- Li1 S4 Ti3 [P-3m1]: r²SCAN conventional cell volume 123.6 Å³, number of atoms in the cell 8
- Cd3Al3Sb2AsSe3 [Cm]: PET-MAD-S 1.6 (machine-learned potential) conventional cell volume (Z = 2) 667.2 Å³
- Ba1 Cu1 S1 Te2 Y1 [Cmcm]: r2SCAN+rVV10 conventional cell volume (Z = 4) 661.9 Å³
- K2 Pt1 S2 [Immm]: OFR2 conventional cell volume 235.3 Å³, number of atoms in the cell 10
- ordered Sr0.5Ca0.5O [P4/mmm]: GGA-PBEsol conventional cell volume 61.18 Å³, number of atoms in the cell 4, volume per atom 15.30 Å³
- Al6 Co1 Cu2 Ru1 [P3m1]: GGA-PBEsol conventional cell volume (Z = 1) 144.3 Å³
- BGaAl3As5 [Imm2]: r²SCAN conventional cell volume (Z = 2) 419.2 Å³
- wurtzite Si0.5Ge0.5 [P63mc]: SevenNet-l3i5 (machine-learned potential) conventional cell volume (4 atoms) 87.67 Å³
- Hg2STe [Pmn21]: MACE-MPA-0 (machine-learned potential) conventional cell volume 256.2 Å³, number of atoms in the cell 8
- RbBiTe2 [P63/mmc]: MACE-MPA-0 (machine-learned potential) conventional cell volume 320.0 Å³, number of atoms in the cell 8
- Ag1 I1 O4 [I-42m]: vdW-DF-C09 conventional cell volume (12 atoms) 183.9 Å³
- W2CrMn3 [R-3m]: r²SCAN (remark: doubtful) conventional cell volume (hexagonal axes, Z = 3) 234.4 Å³
- Cd4 S1 Se1 Te2 [Pmm2]: r²SCAN conventional cell volume 248.1 Å³, number of formula units Z 1
- Cu1 Ra1 Sc1 Se3 [Cmcm]: HSE conventional cell volume (24 atoms) 600.5 Å³
- ordered Hf0.5Zr0.5GeO4 [Amm2]: MACE-MPA-0 (machine-learned potential) conventional cell volume (24 atoms) 262.6 Å³, volume per atom 10.94 Å³
- Ga1 Hf3 Mn3 Sb2 [P-62m]: PET-OMat-S (machine-learned potential) conventional cell volume (9 atoms) 171.9 Å³, volume per atom 19.10 Å³
- Ge1 K1 P1 [R3m]: r2SCAN+rVV10 conventional cell volume (hexagonal axes, Z = 3) 223.6 Å³
- Mg1 Ru1 Si1 [I4mm]: r²SCAN conventional cell volume 87.30 Å³, number of formula units Z 2, volume per atom 14.55 Å³
- Ge2Si [C2/m]: GGA-PBEsol conventional cell volume 263.2 Å³, number of atoms in the cell 12
- lautite (CuAsS) [Pnma]: GGA-PBE conventional cell volume 239.4 Å³, number of formula units Z 4
- BiAsS3 [Pnma]: r2SCAN+rVV10 conventional cell volume 495.6 Å³, number of atoms in the cell 20
- In2 S1 Se2 [Imm2]: GGA-PBEsol conventional cell volume 275.4 Å³, number of atoms in the cell 10
- As8 Te3 [R-3m]: rev-vdW-DF2 conventional cell volume (hexagonal axes) 806.4 Å³, number of atoms in the cell 33
- Br2 Ce1 Se2 [P-1]: r2SCAN+rVV10 conventional cell volume 313.4 Å³, number of atoms in the cell 10
- Ag1 Ga1 Mg3 Te5 [C222]: r2SCAN+rVV10 conventional cell volume 1283 Å³, number of formula units Z 4, volume per atom 32.08 Å³
- Al1 In3 N3 P1 [Cm]: GGA-PBEsol conventional cell volume 257.6 Å³, number of atoms in the cell 16
- N8 Si5 Zr1 [R-3m]: PET-OMat-S (machine-learned potential) conventional cell volume (hexagonal axes, 42 atoms) 395.7 Å³
- C15 ZrV2: GGA-PBEsol conventional cell volume 383.3 Å³, number of atoms in the cell 24
- S1 Sc4 Se5 [Pm]: PET-MAD-S 1.6 (machine-learned potential) conventional cell volume 242.9 Å³, number of formula units Z 1
- TiZr2N [C2/m]: r²SCAN conventional cell volume (Z = 2) 135.5 Å³
- O1 Sn1 [Pmn21]: DFT-LDA conventional cell volume 69.28 Å³, number of formula units Z 2
- Na2SO4-V: r²SCAN conventional cell volume (Z = 8) 691.2 Å³